r2SCAN+U and HSE06 predicts that triclinic CuCr$_2$O$_6$ [P-1] has a static dielectric constant of 9.5.

r2SCAN+D3(BJ)-ATM gives tetragonal LaAgF$_4$ [P4/mmm] a static dielectric constant of 9.3.

r2SCAN and PBEsol+U predicts that monoclinic KPuP$_2$S$_7$ [P2$_1$/c] has a static dielectric constant of 8.6.

GGA-PBEsol gives Sn2Ta3SbO12 [P1] a static dielectric constant of 31.4.

r²SCAN gives orthorhombic Lu$_2$Mo$_3$O$_{12}$ a static dielectric constant of 7.0.

GGA-PBEsol predicts that orthorhombic CsAgCdSe$_2$ [Cmme] has a static dielectric constant of 11.1.

r²SCAN predicts that YPS4 [I41/acd] has a static dielectric constant of 10.8.

r²SCAN gives trigonal AgTaTeO$_6$ [P-31c] a static dielectric constant of 13.5.

r2SCANh gives anatase-type ZrO$_2$ a static dielectric constant of 14.4. Experiment gives ZrO2 (phase not stated) a static permittivity of 25 (approximate value).

r2SCAN+U and HSE06 gives orthorhombic BaDyFe$_2$O$_5$ [Pmma] a static dielectric constant of 25.9.

GGA-PBEsol gives Mg2HgZnTe4 [Pmm2] (+1.6% biaxial strain in the (100) plane) (remark: doubtful) a static dielectric constant of 12.0.

r2SCAN and r2SCAN+rVV10 predicts that gypsum (CaSO$_4$·2H$_2$O) has a static dielectric constant of 6.5. When CaSO4·2H2O (C2/c) is measured, the static permittivity is 10.3 (298 K, component eps33).

r²SCAN predicts that tetragonal RbKMgGeO$_4$ [I-4] has a static dielectric constant of 10.3.

r2SCAN and r2SCAN+rVV10 predicts that monoclinic CuGaTeSe [Cc] has a static dielectric constant of 12.8.

r2SCAN and r2SCAN+rVV10 gives orthorhombic CaAg$_2$SnSe$_4$ [I222] a static dielectric constant of 15.2.

r²SCAN predicts that CaCdO2 [R-3m] has a static dielectric constant of 15.3.

r²SCAN gives tetragonal K$_3$PtH$_5$ [P4/mbm] a static dielectric constant of 8.2.

r2SCAN and r2SCAN+rVV10 predicts that rhombohedral Bi$_3$InSe$_6$ [R3m] has a static dielectric constant of 50.2.

GGA-PBEsol predicts that triclinic Au$_2$SbAsS$_4$ [P1] (remark: doubtful) has a static dielectric constant of 20.5.

r²SCAN gives orthorhombic Lu$_2$WO$_6$ [P2$_1$2$_1$2$_1$] a static dielectric constant of 18.1.

r²SCAN predicts that monoclinic Bi$_2$MgPdO$_6$ [P2$_1$/c] has a static dielectric constant of 32.4.

r²SCAN predicts that triclinic CsHS$_2$O$_7$ [P-1] has a static dielectric constant of 5.2.

r2SCAN+D3(BJ) gives pyrite-type GeN2 [Pa-3] (+1% biaxial strain in the (001) plane) a static dielectric constant of 15.0.

r2SCAN and r2SCAN+rVV10 gives rhombohedral SiP [R-3m] a static dielectric constant of 9.6.

GGA-PBEsol predicts that triclinic ZnTlAlSeS$_2$Te [P1] (remark: doubtful) has a static dielectric constant of 15.0.

GGA-PBEsol predicts that rhombohedral Cs$_3$Rb$_2$AgSb$_2$ [R-3m] has a static dielectric constant of 14.5.

r²SCAN gives monoclinic Ca$_2$Ta$_2$O$_7$ [C2/m] a static dielectric constant of 9.3. As measured, Ca2Ta2O7 (monoclinic weberite polytype) has a static permittivity of 22.6 (ceramic, microwave frequency, corrected for porosity).

r2SCAN and r2SCAN+rVV10 predicts that orthorhombic K$_3$InP$_2$ [Ibam] has a static dielectric constant of 11.6.

GGA-PBEsol gives corundum-type In2O3 [R-3c] (-1.5% biaxial strain in the (11-20) plane) (remark: doubtful) a static dielectric constant of 12.8.

r2SCAN+rVV10 and HSE06 predicts that MnH2C6O4S [C2/c] has a static dielectric constant of 4.6.

r2SCAN+rVV10 predicts that tetragonal BaAg$_2$SiS$_4$ [I-42m] has a static dielectric constant of 10.0.

r²SCAN predicts that trigonal KGeO$_6$I [P312] ([1-100] axis strained uniaxially by -1.2%) has a static dielectric constant of 6.9.